DFT results

## rhombohedral LaPtAu4 in R3m
DFT-r2SCAN results
interband ε2 (3 eV): 13
interband ε2 (5 eV): 8.5

## trigonal CsKPuBr6 in P-31c
r²SCAN+rVV10 results
energy above hull: 75 meV/atom
cohesive energy: 3.37 eV/atom
density: 3.90 g/cm³
formation energy with spin-orbit coupling: -1.793 eV/atom

## Pd3Cu4Au2 in C2/m
DFT-r2SCAN results
volume: 14 Å³ per atom

## zinc blende ZnSe, Cl_Se-V_Zn complex
DFT-r2SCAN results
lowest energy found relative to the nearest pair (charge -1, 4.7 Å apart): 0.57 eV

## tetragonal Hf5Co3 in P4/mmm
SevenNet-0 (machine-learned potential) results
lowest optical phonon at the zone centre (negative if imaginary): 29.78 cm⁻¹

## tetragonal Rb2TeCl4Br2 in I4/mmm, uniaxial [110] strain of +1.6%, laterally clamped
TASK results
computed band gap: 3.1 eV

## rhombohedral SrIrCu2 in R-3m
DFT-r2SCAN results
reflectance (450 nm): 52 %
reflectance (550 nm): 49 %
reflectance (633 nm): 47 %
reflectance (650 nm): 47 %

## beta-MgMoO4 in C2/m
DFT-r2SCAN results
hole mass (along b): 3.5 m_e
hole mass (at 9° from the normal to the bc plane): 8.6 m_e
hole mass (at 9° from c): 48 m_e

## tetragonal CuPtO4 in I41md
DFT-r2SCAN results
site moments (Pt): 0.29 μB

## tetragonal TaNbPd in P4/nmm
DFT-r2SCAN results
volume: 17 Å³ per atom

## trigonal ordered Sc0.125Al0.875N in P3m1
DFT-r2SCAN results
static permittivity: 9

## triclinic C31H16BF13N2 in P1
r²SCAN+rVV10 shifted to the HSE06 gap results
onset of direct absorption at 10 per μm: 2.07 eV
efficiency of an ideal solar cell 0.5 μm thick by direct absorption: 11.6 %

## monoclinic palladium sulfite in P21/m, T/K = 300
r²SCAN+rVV10 results
frequency below which heat is carried (50%): 56 cm-1

## tetragonal Ba8Ta7MoO16N8 in P4mm
DFT-r2SCAN results
bulk modulus: 128 GPa

## cubic HfWFe4 in F-43m
r²SCAN+SOC results
orbital moments (spins along a, Hf): -0.021 μB
orbital moments (spins along a, W): -0.117 μB
orbital moments (spins along a, Fe): 0.056 μB

## trigonal ordered Hg0.25Zn0.75S0.5Se0.5 in P3m1, neutral Hg_Se defect (site 3 of 4), supercell of 48 atoms
r²SCAN+D3(BJ) results
computed widest gap near the Fermi level: 0.455 eV
computed gap between filled and empty levels: 0.455 eV